DFT results

crystal  space group  method  V/N [Å³ per atom]
C13H14F2N6O2  P-1  r2SCAN+rVV10  9.4